First-principles data

When LiCo2Sn (No. 225) is calculated with DFT-r2SCAN, the unit cell volume is 219.0 Å³ and the number of formula units Z is 4.

We ran DFT-PBE on InAu3O2 (Pmma) and found that its unit cell volume (Z = 2) is 241.7 Å³.

We ran r2SCAN+rVV10 on ScRuNiAl (No. 216) and found that its unit cell volume is 225.4 Å³, its number of formula units Z is 4 and its volume per atom is 14.09 Å³.

We ran DFT (LDA) on NbAsP (No. 12) and found that its unit cell volume (12 atoms) is 197.5 Å³ and its volume per atom is 16.46 Å³.

We ran r2SCAN+rVV10 on NiAuBi2 (P-3m1) and found that its unit cell volume is 88.32 Å³ and its number of atoms in the cell is 4.

We ran DFT-r2SCAN on Y2Cu3ZnAl4 (No. 115) and found that its unit cell volume is 173.6 Å³ and its number of formula units Z is 1.

We ran DFT-r2SCAN on Cu5Zn4Sn (P4/mmm) and found that its unit cell volume (Z = 1) is 135.8 Å³.

We ran PET-OMat-S (machine-learned potential) on Ba4Sn3Ge9 (No. 8) and found that its unit cell volume is 870.5 Å³ and its number of formula units Z is 2.